Compound & Space group & System & expt. & Method & Remark & Result \\
\hline
La3Ni2Ga3 intermetallic & P-62m & - & - & r²SCAN & - & mean atomic volume 22 A^3/atom \\
Pb2Cu3O2(NO3)2(SeO3)2 & Cmc21 & - & - & r²SCAN+rVV10 & - & gravimetric heat capacity at constant volume (298 K) 0.408 J g⁻¹ K⁻¹ \\
barium samarium indium sulfide Ba3SmInS6 & R-3c & temperature: 600 K & - & r²SCAN+rVV10 & - & lattice contribution to the thermal conductivity parallel to a 0.92 W/mK; b-direction phonon thermal conductivity kph 0.92 W/mK; lattice thermal conductivity along the c axis 1.3 W/mK \\
Bi12SnO20 & I23 & - & - & r²SCAN & - & centre wavenumber of the strongest Raman band 317 cm-1; strongest Raman peak area as % of total spectral area 25; differential Raman cross section per unit volume of the strongest line 860 ×10⁻⁹ per cm per sr; total Raman scattering efficiency S 3500 ×10⁻⁹ per cm per sr; average electronic permittivity εel 5.72 \\
ordered Ba0.5Sr0.5PtGe3 & Amm2 & uniaxially strained by -1.5% along [001], zero transverse strain & - & PET-MAD-S 1.6 (machine-learned potential) & without LO-TO splitting & top zone-centre optical mode 221 cm-1 \\
YPd4Si2 & P42/mnm & - & - & r²SCAN & - & ΔEf -0.9 eV atom⁻¹ \\
tetragonal GaAgS2 & - & - & formation enthalpy = -302.8 kJ/mol (298 K, EMF) & GGA-PBEsol & - & ΔEf -0.5 eV atom⁻¹ \\
Ag2BeGeS4 & I-42m & - & - & GGA-PBEsol & - & lowest zone-center optical phonon frequency (negative if imaginary) 51.90 cm-1 \\
gallium titanium oxide Ga2TiO2 & P2/m & - & - & r²SCAN & - & ΔEf -1.9 eV atom⁻¹ \\
CdS(10-10) (P63mc)/Ca2Ge(001) (Pnma) interface & - & - & - & r²SCAN+rVV10 & - & interfacial work of separation 1.19 J/m^2; shortest film–substrate distance 2.57 Å; dipole-induced potential shift at the interface 1.57 eV \\
epsilon-Bi2O3 & - & iron replacing bismuth & - & r²SCAN with HSE06 band edges & - & unpaired electron number in the q = +2 state 3; unpaired electron number in the q = +1 state 4; unpaired electron number in the q = 0 state 5; unpaired electron number in the q = -1 state 4 \\
BaYZn4 intermetallic & P6/mmm & - & - & r²SCAN & - & theoretical band gap 0.0 eV \\
strontium gold silicide Sr2AuSi & P21/m & - & - & r²SCAN & - & real permittivity ε′ at 633 nm -2.8; imaginary permittivity ε″ at 633 nm 11 \\
R-3m Bi3Se4(0001) on F-43m AlSb(111)B & - & - & - & r²SCAN+rVV10 & this method failed a lab check: work of separation & interfacial work of separation 0.700 J/m^2 \\
trigonal weberite CrMnNa2F7 & - & - & - & r²SCAN+U & - & conduction-band density-of-states effective mass 7.7 m_e; effective conduction band density of states (300 K) 5.3e+20 cm⁻³; energy offset of the next same-spin conduction band 0.00 eV; absolute energy difference between the majority- and minority-spin conduction band edges 0.17 eV; hole effective mass 46 m_e; mdh* 15 m_e \\
Ge(110) with a VSn2 overlayer & - & - & - & r²SCAN with HSE06 band edges & this method failed its lab check & Schottky barrier Φn 0.62 eV; Schottky barrier Φp 0.03 eV \\